Calculated properties

We ran r²SCAN+rVV10 on CsCuTeS7 (space group C2) (remark: with spin-orbit coupling) and found that its energy above the convex hull of competing phases is 92 meV/atom.
When Bi3 Ge1 Mo1 O12 V1 (space group Fdd2) is calculated with r²SCAN (remark: with spin-orbit coupling), the energy above the convex hull of competing phases is 43 meV/atom.